| crystal | symmetry | case | theory | result |
|---|---|---|---|---|
| monoclinic GeRbS4Sm | P21/m | - | r2SCAN+rVV10 | m*_DOS (electrons) 1.8 m₀; effective density of states for electrons at room temperature 5.9e+19 per cm³; energy separation to the next conduction band 0.42 eV; mh* 0.96 m₀; valence band DOS mass 2.1 m₀; effective DOS Nv (T = 300 K) 7.6e+19 per cm³ |
| tetragonal AuRh2Zn3 | P4/mmm | - | r²SCAN | elastic shear modulus 62.0 GPa; Young's modulus E 166 GPa; Poisson ratio (ν) 0.34; density 11.8 g/cm3; inverse volume compressibility 171 GPa; Ranganathan–Ostoja-Starzewski anisotropy index 1.1 |
| Ag4In3Sn2 | C2/m | - | r²SCAN | free-carrier plasma energy without interband screening 6.34 eV; minimum Drude plasma frequency over polarization directions 5.63 eV; lowest bulk plasmon energy 10.64 eV; LSPR quality factor −ε′/ε″ (λ = 633 nm) 1.1; solar absorptance at zero transmittance 21 %; fraction of daylight transmitted by a 10-nm-thick film 20 % |
| trigonal GeMnO6Pt | P-31c | T = 600 K | r2SCAN+U | wavenumber below which modes carry 50% of the heat in a polycrystal with 100 nm grains 104 cm-1; wavenumber below which modes carry 90% of the heat in a polycrystal with 100 nm grains 295 cm-1 |
| orthorhombic BiSn3Ta12 | Pmmm | - | r²SCAN | per-atom electron population of the occupied Ta(5d) states 4.1; centre of gravity of the occupied Ta 5d states with respect to the Fermi energy -1.89 eV; per-atom electron population of the occupied Sn(5s) states 1.2; centre of gravity of the occupied Sn 5s states with respect to the Fermi energy -8.61 eV; per-atom electron population of the occupied Sn(5p) states 3.0; centre of gravity of the occupied Sn 5p states with respect to the Fermi energy -3.57 eV |
| orthorhombic CdCsTe3Y | Cmcm | - | r2SCAN+rVV10 | tellurium 5s band centre (filled states only, valence band top at zero) -10.46 eV; per-atom electron population of the occupied Te(5p) states 4.9; tellurium 5p band centre (filled states only, valence band top at zero) -1.79 eV |
| C21H14N2OS | P-1 | - | r2SCAN+rVV10 | ⟨q_Bader⟩(C) 0.11 e; ⟨q_Bader⟩(H) 0.07 e; ⟨q_Bader⟩(O) -1.24 e; ⟨q_Bader⟩(N) -1.27 e; ⟨q_Bader⟩(S) 0.36 e |
| Fm-3m Mg2Ge(111)/Pm-3m ScF3(110) stack | - | - | r2SCAN+rVV10 | ideal work of separation 0.88 J m⁻²; shortest distance across the interface 1.97 Å; interfacial dipole energy -2.70 eV |